{"formula": "triclinic C12H6N4O2S", "sg": "#2", "xc": "r2SCAN+rVV10", "E_above_hull [meV per atom]": 295, "cohesive energy per atom [eV per atom]": 5.41, "density ρ [g/cm3]": 1.75}
{"formula": "monoclinic Ba2 Hg1 O6 W1", "sg": "#12", "xc": "r2SCAN", "E_above_hull [meV per atom]": 39, "cohesive energy per atom [eV per atom]": 5.36, "density ρ [g/cm3]": 8.31, "E_form (SOC) [eV per atom]": -2.393}
{"formula": "trigonal Mg1 O6 Ti1 W1", "sg": "#163", "xc": "r2SCAN", "E_above_hull [meV per atom]": 83, "cohesive energy per atom [eV per atom]": 6.29, "density ρ [g/cm3]": 5.91, "E_form (SOC) [eV per atom]": -2.790}
{"formula": "triclinic Cs2 Cu3 F10 Ni1", "sg": "#2", "xc": "r2SCAN+U", "E_above_hull [meV per atom]": 0.0, "density ρ [g/cm3]": 4.76}
{"formula": "monoclinic Na2 Ni1 O4 Pb1", "sg": "#10", "xc": "r2SCAN+U", "E_above_hull [meV per atom]": 21, "density ρ [g/cm3]": 6.56, "E_form (SOC) [eV per atom]": -1.434}
{"formula": "rhombohedral Ga2 I6 K1 La1", "sg": "#146", "xc": "r2SCAN+rVV10", "E_above_hull [meV per atom]": 117, "cohesive energy per atom [eV per atom]": 3.10, "density ρ [g/cm3]": 4.15, "E_form (SOC) [eV per atom]": -1.096}
{"formula": "monoclinic Mn1 Na2 Pu1 S4", "sg": "#10", "xc": "r2SCAN", "E_above_hull [meV per atom]": 28, "cohesive energy per atom [eV per atom]": 4.08, "density ρ [g/cm3]": 4.61, "E_form (SOC) [eV per atom]": -1.534}
{"formula": "trigonal Ca1 Cl6 Hf1", "sg": "#163", "xc": "r2SCAN+rVV10", "E_above_hull [meV per atom]": 0.0, "cohesive energy per atom [eV per atom]": 4.51, "density ρ [g/cm3]": 3.19, "E_form (SOC) [eV per atom]": -2.415}
{"formula": "triclinic Br6 Cu1 Rb1", "sg": "#2", "xc": "r2SCAN+rVV10", "E_above_hull [meV per atom]": 49, "cohesive energy per atom [eV per atom]": 2.37, "density ρ [g/cm3]": 4.36}
{"formula": "orthorhombic Bi1 Ga1 S5 Sr2", "sg": "#36", "xc": "r2SCAN+rVV10", "E_above_hull [meV per atom]": 4, "cohesive energy per atom [eV per atom]": 4.26, "density ρ [g/cm3]": 4.68, "E_form (SOC) [eV per atom]": -1.461}
{"formula": "K2NiTeO6", "sg": "R3", "xc": "r2SCAN+U", "E_above_hull [meV per atom]": 61, "density ρ [g/cm3]": 4.30, "E_form (SOC) [eV per atom]": -1.349}
{"formula": "monoclinic K4 Mg1 Sn2 Zn1", "sg": "#12", "xc": "r2SCAN", "E_above_hull [meV per atom]": 0.0, "cohesive energy per atom [eV per atom]": 1.89, "density ρ [g/cm3]": 2.71, "E_form (SOC) [eV per atom]": -0.252}
{"formula": "trigonal F6 Ga1 In1 V1", "sg": "#149", "xc": "r2SCAN+U", "E_above_hull [meV per atom]": 40, "density ρ [g/cm3]": 3.95}
{"formula": "monoclinic NOBr (nitrosyl bromide)", "sg": "#14", "xc": "r2SCAN+rVV10", "E_above_hull [meV per atom]": 177, "cohesive energy per atom [eV per atom]": 2.99, "density ρ [g/cm3]": 3.04}
{"formula": "CuCrV4O12", "sg": "C2", "xc": "r2SCAN+U", "E_above_hull [meV per atom]": 26, "density ρ [g/cm3]": 3.61}
{"formula": "monoclinic Cs1 O7 P2 Ti1", "sg": "#14", "xc": "r2SCAN+U", "E_above_hull [meV per atom]": 0.0, "density ρ [g/cm3]": 3.63}
{"formula": "tetragonal Ce1 Cr1 H1 N2", "sg": "#123", "xc": "r2SCAN", "E_above_hull [meV per atom]": 14, "cohesive energy per atom [eV per atom]": 4.93, "density ρ [g/cm3]": 7.13}
{"formula": "trigonal Cl1 Ge1 Si1", "sg": "#164", "xc": "r2SCAN+rVV10", "E_above_hull [meV per atom]": 69, "cohesive energy per atom [eV per atom]": 3.95, "density ρ [g/cm3]": 3.12}
{"formula": "monoclinic Au1 O6 V2", "sg": "#15", "xc": "r2SCAN+U", "E_above_hull [meV per atom]": 93, "density ρ [g/cm3]": 5.05, "E_form (SOC) [eV per atom]": -1.739}
{"formula": "Ag5PdF8", "sg": "I-4", "xc": "r2SCAN", "E_above_hull [meV per atom]": 37, "cohesive energy per atom [eV per atom]": 3.06, "density ρ [g/cm3]": 7.09}
{"formula": "monoclinic Ag1 C2 K2 O6", "sg": "#12", "xc": "r2SCAN", "E_above_hull [meV per atom]": 0.0, "cohesive energy per atom [eV per atom]": 4.85, "density ρ [g/cm3]": 3.23}
{"formula": "tetragonal Ba1 Ni2 O7 Sn2", "sg": "#139", "xc": "r2SCAN+U", "E_above_hull [meV per atom]": 49, "density ρ [g/cm3]": 6.86, "E_form (SOC) [eV per atom]": -1.913}
{"formula": "hexagonal Hg1 O4 Rb6", "sg": "#186", "xc": "r2SCAN", "E_above_hull [meV per atom]": 49, "cohesive energy per atom [eV per atom]": 2.54, "density ρ [g/cm3]": 5.13, "E_form (SOC) [eV per atom]": -1.056}
{"formula": "hexagonal O12 Se2 Tl1 V3", "sg": "#173", "xc": "r2SCAN+rVV10", "E_above_hull [meV per atom]": 0.0, "cohesive energy per atom [eV per atom]": 5.01, "density ρ [g/cm3]": 4.82, "E_form (SOC) [eV per atom]": -1.844}
{"formula": "monoclinic Cr1 Cs1 F6 Sn1", "sg": "#8", "xc": "r2SCAN+U", "E_above_hull [meV per atom]": 21, "density ρ [g/cm3]": 4.22, "E_form (SOC) [eV per atom]": -2.861}
{"formula": "Fr3K(SeO3)2", "sg": "P-3m1", "xc": "r2SCAN", "E_above_hull [meV per atom]": 0.0, "density ρ [g/cm3]": 5.45, "E_form (SOC) [eV per atom]": -1.556}
{"formula": "monoclinic F4 In1 O2", "sg": "#12", "xc": "r2SCAN+rVV10", "E_above_hull [meV per atom]": 38, "cohesive energy per atom [eV per atom]": 3.33, "density ρ [g/cm3]": 4.41}
{"formula": "monoclinic Np1 Rb2 Sn1 Te4", "sg": "#10", "xc": "r2SCAN+rVV10", "E_above_hull [meV per atom]": 43, "cohesive energy per atom [eV per atom]": 3.53, "density ρ [g/cm3]": 5.67, "E_form (SOC) [eV per atom]": -1.015}
{"formula": "SrZrSi2O7", "sg": "P21/c", "xc": "r2SCAN", "E_above_hull [meV per atom]": 9, "cohesive energy per atom [eV per atom]": 6.68, "density ρ [g/cm3]": 3.91}
{"formula": "Rb2NaGeBr5", "sg": "Cmc21", "xc": "r2SCAN+rVV10", "E_above_hull [meV per atom]": 57, "cohesive energy per atom [eV per atom]": 3.03, "density ρ [g/cm3]": 3.72}
{"formula": "orthorhombic Ba1 Ga2 Se2 Te2", "sg": "#66", "xc": "r2SCAN+rVV10", "E_above_hull [meV per atom]": 19, "cohesive energy per atom [eV per atom]": 3.76, "density ρ [g/cm3]": 5.09, "E_form (SOC) [eV per atom]": -1.080}
{"formula": "monoclinic Bi3 F1 O4", "sg": "#12", "xc": "r2SCAN+rVV10", "E_above_hull [meV per atom]": 109, "cohesive energy per atom [eV per atom]": 3.98, "density ρ [g/cm3]": 9.03, "E_form (SOC) [eV per atom]": -1.327}